DFT results

We ran DFT (r2SCAN) on La4Ni3Ge in Pmm2 and found that its Ni–Ni nearest-neighbor distance is 2.42 Å, its shortest Ni–Ge bond length is 2.48 Å and its shortest La–Ni bond length is 2.72 Å.
When NpHI2 in Cm is calculated with r²SCAN+rVV10, the shortest Np–H bond length is 2.35 Å and the shortest H–I bond length is 3.18 Å.
We ran DFT (r2SCAN) on Mg$_{2}$P$_{4}$SiSn in I$\bar{4}$, No. 82 and found that its shortest Si–P bond length is 2.26 Å, its shortest Sn–P bond length is 2.52 Å and its shortest Mg–P bond length is 2.53 Å.
We ran DFT (r2SCAN) on Dy4Si3S12 in P21/c and found that its shortest Si–S bond length is 2.07 Å and its shortest Dy–S bond length is 2.69 Å.
When Zr3Co2Ga4 in C2/m is calculated with DFT (r2SCAN), the shortest Co–Ga bond length is 2.36 Å, the shortest Zr–Co bond length is 2.72 Å and the shortest Zr–Ga bond length is 2.86 Å.
We ran DFT (r2SCAN) on AlYZn$_{17}$ in R3m, No. 160 and found that its Zn–Zn nearest-neighbor distance is 2.51 Å, its shortest Zn–Al bond length is 2.73 Å and its shortest Y–Zn bond length is 3.09 Å.
We ran r²SCAN+rVV10 on NaCmPo$_{2}$ in R$\bar{3}$m, No. 166 and found that its minimum Cm–Po interatomic distance is 3.22 Å and its shortest Na–Po bond length is 3.29 Å.
We ran r²SCAN+rVV10 on BrCl$_{5}$Cs$_{2}$Ir in I4mm, No. 107 and found that its shortest Ir–Cl bond length is 2.34 Å, its shortest Ir–Br bond length is 2.47 Å and its shortest Cs–Cl bond length is 3.59 Å.
When AgCl$_{6}$CrCs$_{2}$ in P$\bar{3}$m1, No. 164 is calculated with r²SCAN+U+rVV10, the shortest Cr–Cl bond length is 2.38 Å, the shortest Ag–Cl bond length is 2.69 Å and the shortest Cs–Cl bond length is 3.56 Å.
We ran DFT (r2SCAN) on GaTaV$_{2}$ in P4/mmm, No. 123 and found that its shortest Ta–V bond length is 2.71 Å and its shortest V–Ga bond length is 2.71 Å.
When PbSe$_{5}$Sr$_{4}$ in I4/m, No. 87 is calculated with r²SCAN+rVV10, the shortest Sr–Se bond length is 3.10 Å and the shortest Pb–Se bond length is 3.11 Å.
We ran DFT (r2SCAN) on KN$_{2}$Pa in R$\bar{3}$m, No. 166 and found that its shortest Pa–N bond length is 2.32 Å and its shortest K–N bond length is 3.00 Å.